Simulation summary

| crystal | symmetry | case | theory | remark | result |
|---|---|---|---|---|---|
| TiV2B | Cmcm | - | r2SCAN meta-GGA | - | avg. Bader vol. (Ti) 10.7 Å3; avg. Bader vol. (V) 12.6 Å3; avg. Bader vol. (B) 12.8 Å3 |
| In2Ga3Sn2 | P-1 | - | r2SCAN meta-GGA | - | real part of the relative permittivity at 633 nm -32; imaginary part of the dielectric function at 633 nm 29 |
| AgGaSn | Cm | - | HSE06 hybrid DFT | - | theoretical energy gap 0.0 eV |
| Fe5Ni3 | Fmmm | - | r2SCAN meta-GGA | - | imaginary part of the interband dielectric function at 3 eV 15; imaginary part of the interband dielectric function at 5 eV 5.7 |
| lithium metaantimonate | Pnna | for T = 300 K | r2SCAN meta-GGA | - | median mean free path (MFP) of heat-conducting phonons 31 nm; median group velocity v_g of the heat carriers 3.3 km s⁻¹; median phonon lifetime (heat-carrying modes) 8.0 ps |
| Mg2Cu3Al2 | R-3m | - | r2SCAN meta-GGA | - | K_0 85 GPa |
| SrRu(PO4)2 | C2/m | - | r2SCAN meta-GGA | - | energy offset ΔE to the next same-spin valence band 0.52 eV |
| SrAu2Ge2 | P4/nmm | - | r2SCAN meta-GGA | - | lightness (L*) 76; a* value 3; b* value 4; CIELAB chroma 5 |
| non-crystalline Ge40Si27Se33 (at.%) | - | - | r²SCAN+rVV10 | a learned potential made the glass; its conductivities tend to be high | k_min(300 K) in the Cahill-Pohl model 0.53 W/mK; high-temperature limit of the Cahill-Pohl minimum thermal conductivity 0.56 W/mK; P-wave velocity V_P 3.94 km s⁻¹; transverse speed of sound 2.29 km s⁻¹ |
| Sc4C2F | R-3m | - | r2SCAN meta-GGA | - | ΔE_f -1.3 eV per atom |
| AgScP2O7 | P21/c | at 300 K | r2SCAN meta-GGA | - | phonon thermal conductivity in the a direction inside one 100 nm grain 0.97 W/mK; κ_L ∥ b (within one 100 nm grain) 0.92 W/mK; lattice contribution to the thermal conductivity along c within one grain of size 100 nm 1.2 W/mK |
| Na2Tl7 | P-31m | - | r2SCAN meta-GGA | - | mean atomic volume 29 Å³ per atom |
| MoB3 | R-3m | +2.4% biaxial strain in the (0001) plane, other dimensions held | r2SCAN meta-GGA | without LO-TO splitting | highest-frequency Γ mode without LO–TO splitting 858 cm^-1 |
| HfHSBr | R3m | - | r²SCAN with spin–orbit coupling | - | r2SCAN gap with SOC 2.44 eV |
| calcite-type nickelous carbonate | - | for T = 600 K | r²SCAN+U | - | frequency ω at which the normalized cumulative κ_L of 100 nm grains reaches 50% 135 cm^-1; frequency ω at which the normalized cumulative κ_L of 100 nm grains reaches 90% 270 cm^-1 |
| ordered Zr0.5Ti0.5O2 | Pmc21 | - | PET-OMat-S+D3(BJ) (machine-learned potential) | doubtful: the cell and its end members may not have kept one structure | ΔH_mix relative to TiO2 (Pnma) and ZrO2 (Pnma) 35.57 meV atom⁻¹ |
| IrNiCu3Al5 | P4mm | - | r2SCAN meta-GGA | - | lowest optical phonon frequency at Γ (imaginary shown as negative) 74.62 cm^-1 |
| rubidium hexahydroxostannate(IV) | R-3 | - | r2SCAN meta-GGA | - | theoretical energy gap 4.5 eV |
| URhSi5 | P4/mmm | - | HSE06 hybrid DFT | - | theoretical energy gap 0.0 eV |
| brownmillerite Sr2In2O5 | - | - | r2SCAN meta-GGA | - | m_e*[001] 0.33 mₑ; electron effective mass along the a axis 0.33 mₑ; electron m* (∥ b) 0.35 mₑ |
| zircon-type terbium(III) phosphate | - | - | MS2 | - | isotropic shear modulus 60.5 GPa; isotropic Young's modulus 160 GPa; Poisson's ratio (polycrystalline average) 0.322; second-order elastic constant C11 265 GPa; second-order elastic constant C12 33.8 GPa; second-order elastic constant C13 108 GPa |
| wurtzite aluminium arsenide | - | point defect V_Al | r²SCAN with HSE06 band edges | further charges may be stable | free-to-bound emission linewidth at 300 K (electron capture in charge state -2) 0.28 eV |
| Gd2IrO6 | P212121 | - | r2SCAN meta-GGA | - | square root of the a-axis mean-square displacement of Gd at 298 K 0.070 Å; rms vibrational amplitude of Gd in the b direction at 298 K 0.069 Å; square root of the c-axis mean-square displacement (MSD) of Gd at 298 K 0.070 Å; square root of the a-axis mean-square displacement of Ir at 298 K 0.057 Å; rms vibrational amplitude of Ir in the b direction at 298 K 0.059 Å; square root of the c-axis mean-square displacement (MSD) of Ir at 298 K 0.060 Å |
| KAuCl4 | P21/c | - | r²SCAN+rVV10 | - | electron m* (∥ b) 0.78 mₑ; electron effective mass at 4° from c* 1.1 mₑ; m_e* at 4° from a 1.6 mₑ |